hybrid DFT (HSE06) gives CaHgGa2Cl8 (R-3) a calculated least direct gap of 3.50 eV, a calculated band gap with spin-orbit coupling of 3.39 eV and a calculated least direct gap with spin-orbit coupling of 3.52 eV. hybrid DFT (HSE06) gives SrPb2OsO6 (P21/c) a calculated least direct gap of 0.52 eV.